Computed values

crystal  symmetry  case  theory  remark  result  experiment
Ba2WS5  I4/mcm  -  r²SCAN  -  V/N 24.6 Å^3/atom  -
Ag3Bi  P63/mmc  -  r²SCAN  -  average volume of silver atoms by Bader partitioning 18.8 Å^3; average volume of bismuth atoms by Bader partitioning 25.6 Å^3  -
SrCaZr2O6  Cmmm  -  r²SCAN shifted to the HSE06 gap  -  RI at 589 nm (along a) 2.02; refractive index at 589 nm for light polarized along b 2.01; nc(589 nm) 2.03  -
Rh₂Se₃  #163  -  r²SCAN  -  solar energy absorption of an opaque layer 50 %; fraction of daylight transmitted by a 10-nm-thick film 27 %; width of the hyperbolic region 0.00 eV; absorptive part ε2 of the interband dielectric function averaged from 800 to 2500 nm 28  -
Ga7P4As3  Cm  neutral Ga vacancy (site 6 of 7), 42-atom cell  r²SCAN  doubtful: the moment doesn't fit the electron count, so bands are partly filled on this k-mesh  calculated largest eigenvalue gap in the neighborhood of the Fermi level 0.790 eV; calculated energy gap between occupied and unoccupied states 0.000 eV  -
Cu₄S₄Sn  #14  -  r²SCAN  -  ΔHf -0.34 eV/atom  Cu4S4Sn (Pnma): formation enthalpy -327.7 kJ/mol (298 K, EMF)
AlCoMn₂  #216  point defect Si_{Co}, 1 out of 8  r²SCAN+rVV10  doubtful  substitution energy 1.03 eV  -
Mg₂Nb₂O₇  #15  -  HSE  -  V/N 10.8 Å^3/atom  -
1T-NiTe₂  #164  -  r²SCAN+rVV10  -  Ni–Te nearest-neighbor distance 2.58 Å  -
O₁₀P₃Pb₂  #8  -  r²SCAN  -  absorptive part ε2 of the interband dielectric function averaged from 800 to 2500 nm 2.0  -
Co₂Fe₄MnNi  #47  superlattice with a 1 + 1 repeat  GGA-PBEsol  doubtful  magnetic moment 1.20 μB per atom  -
AsS₂SbY₄  #10  -  r²SCAN  -  V/N 24.2 Å^3/atom  -
Co₄SnTi₃  #123  -  r²SCAN  -  electric field gradient Vzz at Co 0.53 ×10²¹ V/m²; cobalt electric field gradient (EFG) asymmetry parameter 0.38; absolute value of the nuclear quadrupole coupling constant of cobalt 5.39 MHz; frequency of the uppermost Co NQR line 1.14 MHz; electric field gradient Vzz at Sn 2.09 ×10²¹ V/m²; tin electric field gradient (EFG) asymmetry parameter 0.00  -
zinc-blende AlSb  -  at the r2SCAN+rVV10 geometry  LC-ωPBE  -  calculated lowest direct bandgap 6.74 eV  smallest direct gap 2.4 eV (zincblende)
BaLaNS  #29  -  CAM-B3LYP  -  calculated lowest direct bandgap 5.128 eV  -
ordered InTe₀.₅Se₀.₅  #186  nanosheet, number of layers: 2  HSE06+D3  -  cleaving energy 0.18 J/m2  -
BiGaIn₂S₆ (001)  #11  S termination above S and Bi, from the bulk band edges  HSE  -  surface ionization energy 6.63 eV  -
CsHg₂Te₄Tl  #23  -  r²SCAN  -  energy at which optical absorption first reaches 10 per micrometre 1.753 eV; reflectance R at λ = 589 nm 28.74 %; refractive index at a wavelength of 589 nm 2.920; refractive index at a wavelength of 193 nm 1.405; imaginary part of the refractive index at 193 nm 1.678  -
MgO₈P₂Sn  #12  -  r²SCAN  -  rms displacement of Mg along the a axis at 298 K 0.076 Å; rms vibrational amplitude of Mg in the b direction at 298 K 0.104 Å; rms vibrational amplitude of magnesium in the c direction at 298 K 0.079 Å; rms displacement of Sn along the a axis at 298 K 0.062 Å; rms vibrational amplitude of Sn in the b direction at 298 K 0.063 Å; rms vibrational amplitude of tin in the c direction at 298 K 0.060 Å  -
Ag₃NiS₈Sb₃  #166  121Sb Mössbauer spectroscopy  r²SCAN  -  isomeric shift of Sb referred to InSb -5.79 mm/s; quadrupole coupling eQV_zz at the Sb site -2.33 mm/s; electric field gradient Vzz at Sb 5.30 ×10²¹ V/m²; antimony electric field gradient (EFG) asymmetry parameter 0.51  -
BiO₃Sb  #58  -  r²SCAN+rVV10  -  highest phonon frequency ω_max 827 cm-1; zone-center wavenumber νLO of the highest longitudinal mode 827 cm-1; mean vibrational frequency 287 cm-1; θD (from mean phonon frequency) 551 K; widest gap in the phonon density of states 94 cm-1; zero-point vibrational energy 53.4 meV atom⁻¹  -
4H-I₂Pb  #186  -  r²SCAN+rVV10  -  rms vibrational amplitude of lead along a single axis at T = 298 K 0.174 Å; rms vibrational amplitude of iodine along a single axis at T = 298 K 0.175 Å  -
BaGaPt₃Si  #63  -  r²SCAN  -  electric field gradient Vzz at Ba 3.12 ×10²¹ V/m²; absolute value of the nuclear quadrupole coupling constant of barium 17.8 MHz; frequency of the uppermost Ba NQR line 9.36 MHz; electric field gradient Vzz at Ga -7.09 ×10²¹ V/m²; gallium electric field gradient (EFG) asymmetry parameter 0.73  -
Sr2CuWO6  C2/m  -  HSE  -  calculated band-gap energy 3.85 eV  -